Computed values

Formula, Symmetry, Functional, Result
triclinic C12H8BrCuN2, P-1, r2SCAN+rVV10, shortest H–C bond length 1.08 angstrom; shortest C–C bond length 1.21 angstrom; shortest N–C bond length 1.34 angstrom; shortest N–Cu bond length 1.95 angstrom; shortest Cu–Br bond length 2.52 angstrom
rhombohedral BaIn2As2, R-3m, r2SCAN+rVV10, shortest In–As bond length 2.73 angstrom; shortest Ba–As bond length 3.28 angstrom
tetragonal La2Zn2In, P4/mbm, DFT (r2SCAN), shortest Zn–Zn bond length 2.55 angstrom; shortest Zn–In bond length 2.90 angstrom; shortest La–Zn bond length 3.17 angstrom
CsKPuCl6, P-31c, r2SCAN+rVV10, shortest Pu–Cl bond length 2.60 angstrom; shortest K–Cl bond length 3.12 angstrom; shortest Cs–Cl bond length 3.41 angstrom
orthorhombic trifluorosulfonium tetrafluoroborate, Pnma, r2SCAN+rVV10, shortest B–F bond length 1.38 angstrom; shortest S–F bond length 1.53 angstrom
tetragonal NaLi2Np2O7, I4/mmm, DFT (r2SCAN), shortest Np–O bond length 1.96 angstrom; shortest Li–O bond length 2.15 angstrom; shortest Na–O bond length 2.95 angstrom
Ce2CoRu, Pmmn, DFT (r2SCAN), shortest Ce–Co bond length 2.04 angstrom; shortest Ce–Ru bond length 2.22 angstrom
Sr2CdZnO2Se2, P3m1, DFT (r2SCAN), shortest Zn–O bond length 1.88 angstrom; shortest Cd–O bond length 2.13 angstrom; shortest Sr–O bond length 2.45 angstrom; shortest Zn–Se bond length 2.52 angstrom; shortest Cd–Se bond length 2.64 angstrom
orthorhombic CaNiRu, Imma, DFT (r2SCAN), shortest Ru–Ru bond length 2.47 angstrom; shortest Ni–Ru bond length 2.62 angstrom; shortest Ca–Ni bond length 2.95 angstrom
tetragonal Sc4Ir5Al, P4/mmm, DFT (r2SCAN), shortest Ir–Al bond length 2.66 angstrom; shortest Sc–Ir bond length 2.76 angstrom
MoNi4Pt4, I4/mmm, DFT (r2SCAN), shortest Ni–Ni bond length 2.57 angstrom; shortest Pt–Pt bond length 2.66 angstrom; shortest Mo–Pt bond length 2.67 angstrom
monoclinic La4Au5Ge2, P2/m, DFT (r2SCAN), shortest Ge–Ge bond length 2.45 angstrom; shortest Au–Ge bond length 2.65 angstrom; shortest Au–Au bond length 2.79 angstrom; shortest La–Au bond length 3.11 angstrom; shortest La–Ge bond length 3.18 angstrom